Calculated properties

Q: What does DFT-r2SCAN give for Y3Al [Immm]?
A: The g(EF) is 0.84 per eV per atom.

Q: What does DFT-r2SCAN give for Ti3Fe2Ni [No. 123]?
A: The g(EF) is 0.62 per eV per atom.

Q: What does DFT-r2SCAN give for La2PtCu [No. 11]?
A: The g(EF) is 0.94 per eV per atom.

Task: estimate the DFT-r2SCAN result for C11b HfPd2.
Answer: g(EF) 0.58 per eV per atom

Task: estimate the DFT-r2SCAN result for Ca3Ni3Al [No. 63].
Answer: g(EF) 0.51 per eV per atom

Task: estimate the DFT-r2SCAN result for La5AgZn4 [No. 123].
Answer: g(EF) 0.92 per eV per atom

Task: estimate the DFT-r2SCAN result for Li2Sr3In [No. 164].
Answer: g(EF) 0.72 per eV per atom

Q: What does DFT-r2SCAN give for ordered Ba0.375Sr0.125Ca0.5 [No. 139]?
A: The g(EF) is 1.36 per eV per atom.

Q: What does DFT-r2SCAN give for ZrNi5Al2 [I4/mmm]?
A: The g(EF) is 0.32 per eV per atom.

Task: estimate the DFT-r2SCAN result for Hf2Zr3Rh2 [No. 12].
Answer: g(EF) 1.18 per eV per atom

Task: estimate the DFT-r2SCAN result for Ti5Ni2Zn4 [No. 55].
Answer: g(EF) 0.65 per eV per atom

Task: estimate the DFT-r2SCAN result for Sc3AgAu2 [No. 164].
Answer: g(EF) 0.64 per eV per atom

Q: What does r2SCAN+rVV10 give for PdSn4P2 [No. 10]?
A: The g(EF) is 0.25 per eV per atom.

Q: What does DFT-r2SCAN give for Ca3Cu8Ga [R3m]?
A: The g(EF) is 0.43 per eV per atom.

Task: estimate the r2SCAN+rVV10 result for LaPdBi [No. 186].
Answer: g(EF) 0.074 per eV per atom

Q: What does r2SCAN+rVV10 give for BiSb (bismuth antimonide) [No. 10]?
A: The g(EF) is 0.078 per eV per atom.

Task: estimate the DFT-r2SCAN result for V13Fe3 [No. 38].
Answer: g(EF) 0.93 per eV per atom

Q: What does DFT-r2SCAN give for YPd2Cu3 [No. 191]?
A: The g(EF) is 0.31 per eV per atom.

Q: What does DFT-r2SCAN give for Ta2Nb2C3 [C2/m]?
A: The g(EF) is 0.36 per eV per atom.

Task: estimate the DFT-r2SCAN result for Rh3PtSi2 [Pmc21].
Answer: g(EF) 0.59 per eV per atom

Task: estimate the DFT-r2SCAN result for SrRu4P12 [Im-3].
Answer: g(EF) 0.21 per eV per atom

Q: What does DFT-r2SCAN give for Ca2Rh3PtSn4 [No. 115]?
A: The g(EF) is 0.60 per eV per atom.

Q: What does DFT-r2SCAN give for ZrCrAl6 [No. 123]?
A: The g(EF) is 0.33 per eV per atom.

Task: estimate the DFT-r2SCAN result for LiCeNi4 [No. 216].
Answer: g(EF) 1.26 per eV per atom